DFT results

r²SCAN gives Ca3Au4Zn4 intermetallic in Immm a 11 component of the elastic stiffness tensor in Voigt notation of 103 GPa, a 12 component of the elastic stiffness tensor in Voigt notation of 73.9 GPa, a 13 component of the elastic stiffness tensor in Voigt notation of 52.0 GPa, a 22 component of the elastic stiffness tensor in Voigt notation of 96.3 GPa, a 23 component of the elastic stiffness tensor in Voigt notation of 50.5 GPa and a 33 component of the elastic stiffness tensor in Voigt notation of 117 GPa.
r²SCAN gives the barium lanthanum boride BaLaB12 in Fm-3m a first-neighbor distance r(B–B) of 1.70 angstrom, a nearest-neighbour bond length d(Ba–B) of 3.09 angstrom and a nearest-neighbour bond length d(La–B) of 3.09 angstrom.
r²SCAN gives Ni3PS in P21/m a Re εr at 633 nm wavelength of -3.7 and an imaginary part of the relative permittivity at 633 nm of 12.
r²SCAN gives a F-for-O substitution complexed with a F interstitial defect in α-quartz silica a (0/2-) CTL above the VBM of 6.18 eV.
r2SCAN with spin–orbit coupling gives the yttrium aluminum selenide YAlSe3 in Pm a spin splitting ΔEVB of 32 meV, a conduction-band spin splitting of 0.00 meV and a conduction band spin splitting parameter αc of 0.09 eV Å.
r2SCAN+rVV10 gives orthorhombic CaBr2(100) covered by monoclinic SrGeO3(10-1) a work of separation per unit area of 0.773 J/m², a closest atomic contact across the interface of 2.25 angstrom and a potential step due to the interface dipole of -1.72 eV.
r²SCAN gives NpMoO4(OH)2 in P-1 a ΔHf of -2.14 eV/atom.
r2SCAN+rVV10 predicts that silicon arsenide in R-3m has a cell volume per atom of 22.8 A^3/atom.
r²SCAN predicts that Zr2CoCuGe2 in P3m1 has an absorption cross section per particle volume (C_abs/V) for a small sphere immersed in water, 400 to 700 nm of 10 μm²/μm³ and an absorption cross section per particle volume (C_abs/V) for a small sphere immersed in water, 700 to 1350 nm of 3.0 μm²/μm³.
r²SCAN predicts that LaScAu4Al2 intermetallic in R-3m has a calculated bandgap of 0.00 eV.
r²SCAN predicts that PdPt15Cu4 intermetallic in P4/mmm has a cell volume per atom of 14.6 A^3/atom.
r²SCAN predicts that the calcium tin oxide Ca2Sn3O8 in C2/m has an electronic contribution to the dielectric constant of 3.44, an ionic contribution to the dielectric constant of 5.55, a refr. index of 1.86, a birefringence δ of 0.127, a normal-incidence reflectivity from ε∞ of 0.090 and an αel of 19.3 Å³ per formula unit.